First-principles data

r2SCAN gives Pt (Fm-3m) a unit cell volume (4 atoms) of 61.65 Å³. r2SCAN predicts that monoclinic Na₂CrIr₂S₆ (C2/m, monoclinic) has a unit-cell volume (22 atoms) of 425.0 Å³ and a volume per atom of 19.32 Å³. r2SCAN0 predicts that cubic CaF₂ has a volume of the unit cell (Z = 4) of 159.1 Å³ and a volume per atom of 13.26 Å³. r2SCAN+SOC predicts that fluorite-type PtAl₂ has a unit-cell volume of 205.2 Å³ and a number of formula units Z of 4. r2SCAN gives orthorhombic Ta₂NbSi₆ (C222, orthorhombic) a unit cell volume of 260.3 Å³ and a number of formula units Z of 2. PET-OMAD-S (machine-learned potential) gives cubic K₂SnBr₆ (Fm3̄m, cubic) a unit-cell volume (Z = 4) of 1165 Å³. PBE predicts that hexagonal CoH (P6₃/mmc, hexagonal) has a unit cell volume (4 atoms) of 25.44 Å³. PBE+U gives tetragonal Gd₂Pd₂Bi (P4/mbm, tetragonal) a unit-cell volume (10 atoms) of 237.9 Å³. rVV10 gives MoAsF (R3m) a unit-cell volume (hexagonal axes, 9 atoms) of 150.9 Å³. PET-MAD-S 1.6+D3(BJ) (machine-learned potential) predicts that rhombohedral Ga₃AlPAs₃ (R3m, rhombohedral) has a unit cell volume (hexagonal axes) of 523.9 Å³, a number of atoms in the cell of 24 and a volume per atom of 21.83 Å³. HSEsol predicts that Bi2WO6 (Pca21) has a unit-cell volume (36 atoms) of 485.3 Å³. PET-OMat-S (machine-learned potential) gives hexagonal NaIrTe₂ (P6₃/mmc, hexagonal) a unit cell volume of 212.4 Å³, a number of atoms in the cell of 8 and a volume per atom of 26.56 Å³. r2SCAN gives Ho3CuGeS7 (P63) a unit cell volume of 484.8 Å³ and a number of formula units Z of 2. SCAN+rVV10 predicts that tetragonal CsNaCdSe₂ (I4̄m2, tetragonal) has a conventional cell volume of 300.6 Å³ and a number of atoms in the cell of 10. r2SCAN+rVV10 predicts that tetragonal CsGa(CN₂)₂ (I4/mcm, tetragonal) has a unit-cell volume of 578.6 Å³ and a number of formula units Z of 4. r2SCAN predicts that monoclinic Ag₃VO₄ (C2, monoclinic) has a conventional cell volume of 708.0 Å³ and a number of formula units Z of 6.